Calculations on rhombohedral ZrVC2 in No. 166 with LDA yield a cell volume V (hexagonal axes) of 125.9 Å³, a number of formula units Z of 3 and a volume per atom of 10.49 Å³.
With SevenNet-l3i5 (machine-learned potential), we obtain for wolframite-type GaTaO4 in P2/c a conventional cell volume (12 atoms) of 131.9 Å³.
Calculations on tetragonal ScTiCu4Al2 in No. 141 with PBEsol yield a unit cell volume of 440.6 Å³ and a number of formula units Z of 4.
With r2SCAN, we obtain for kesterite-type copper zinc germanium selenide a unit-cell volume (16 atoms) of 348.3 Å³.
Calculations on orthorhombic Ni3Cu in No. 59 with HISS (remark: doubtful) yield a volume of the conventional unit cell of 96.93 Å³ and a number of atoms in the cell of 8.
Calculations on FrMn(SeO4)2 in C2/m with r2SCAN+U yield a volume of the unit cell of 421.9 Å³ and a number of atoms in the cell of 24.
With r2SCAN, we obtain for hexagonal Co4NiPd in No. 174 a cell volume V of 68.70 Å³ and a number of atoms in the cell of 6.
Calculations on rhombohedral CaBi2ZrO6 in No. 146 with PBEsol yield a unit cell volume (hexagonal axes, 30 atoms) of 443.7 Å³.